Simulation summary

At the r2SCAN+U level, cubic Cl$_6$GeMnRb$_2$ in Fm$\bar{3}$m, no. 225 shows a total magnetic moment per formula unit of 0.00 μB.